| crystal | method | largest static nonlinear optical coefficient d for parallel polarisations [pm/V] | powder-averaged static SHG coefficient [pm/V] |
|---|---|---|---|
| β-lithium phosphate | r2SCAN, static, by perturbation theory | 0.26 | 0.17 |